First-principles data

Crystal & Symmetry & System & Functional & Result \\
\hline
Y$_2$Mo$_3$O$_{12}$ & Pba2 & yttrium interstitial & DD-RSH-CAM & (3+/2+) triple donor level above the valence band 3.93 eV; (3+/2+) triple donor level below the conduction band 3.09 eV \\
Sr$_{10}$Fe$_{10}$O$_{27}$ & Pmm2 & - & r2SCAN+U & density of electronic states at ε$_F$ 0.089 per eV per atom \\
CaIrB & P-6m2 & - & DFT-PBEsol & calculated VBM–CBM gap 0.00 eV \\
Fe2VGa & Fm-3m & (110) surface, ending in Fe2VGa over Fe2VGa & DFT-r2SCAN & surface energy per unit area 2.19 J m⁻² \\
Zr$_8$Co$_3$Au & C222 & - & DFT-r2SCAN & mass per unit volume 7.95 g/cm³ \\
CuCrSe2 & R3m & at 300 K & DFT-r2SCAN & phonon frequency below which 50% of the heat is carried 36 cm-1; phonon frequency below which 90% of the heat is carried 117 cm-1 \\
KLiPa2S5 & I4/mcm & - & DFT-r2SCAN & magnetic polarization J 0.11 T \\
PbMnIn2I6 & R3 & - & DFT-HSE06 & largest magnitude of the magnetisation integrated over one Mn-centred atomic sphere 4.61 μ_B \\